Calculated properties

ErCuIn (P-62m) was studied in r2SCAN, where its shear modulus of elasticity equals 46.0 GPa, its Young's modulus of elasticity equals 117 GPa, its lateral contraction ratio ν equals 0.28, its crystallographic density D_x equals 9.43 g/cm³, its bulk modulus equals 87.1 GPa and its A_U equals 2.0.
Experiment gives V2O3F (rutile, P42/mnm) a density of 4.57 g/cm³ (X-ray density, X-ray cell). V2O3F (Cmcm) was studied in r2SCAN+U, where its shear modulus of elasticity equals 60.7 GPa, its Young's modulus of elasticity equals 159 GPa, its lateral contraction ratio ν equals 0.31, its crystallographic density D_x equals 4.32 g/cm³, its bulk modulus equals 114 GPa and its A_U equals 3.3.
Within r2SCAN, Ba1 Ca2 In2 Mg2 (R-3m) is found to have a shear modulus of elasticity of 22.0 GPa, a Young's modulus of elasticity of 52.4 GPa, a lateral contraction ratio ν of 0.19, a crystallographic density D_x of 3.55 g/cm³, a bulk modulus of 27.4 GPa and an A_U of 0.26.
O19 Sr8 V6 (C2) was studied in r2SCAN+U, where its shear modulus of elasticity equals 80.4 GPa, its Young's modulus of elasticity equals 203 GPa, its lateral contraction ratio ν equals 0.26, its crystallographic density D_x equals 5.15 g/cm³, its bulk modulus equals 141 GPa and its A_U equals 0.07.
Ca1 Pd1 Sn2 (Cmcm) was studied in r2SCAN, where its shear modulus of elasticity equals 27 GPa and its Young's modulus of elasticity equals 71 GPa.
As1 Co1 O6 Sr1 (P312) was studied in r2SCAN+U, where its shear modulus of elasticity equals 54.2 GPa, its Young's modulus of elasticity equals 141 GPa, its lateral contraction ratio ν equals 0.30, its crystallographic density D_x equals 4.73 g/cm³, its bulk modulus equals 109 GPa and its A_U equals 1.3.
Within r2SCAN+U, Ba2 Mn1 O7 Si2 (C2/c) is found to have a shear modulus of elasticity of 30.5 GPa, a Young's modulus of elasticity of 81.0 GPa, a lateral contraction ratio ν of 0.33, a crystallographic density D_x of 4.50 g/cm³, a bulk modulus of 76.0 GPa and an A_U of 0.74.
Cu5 Fe1 O8 (P-1) was studied in r2SCAN+U, where its shear modulus of elasticity equals 39 GPa and its Young's modulus of elasticity equals 104 GPa.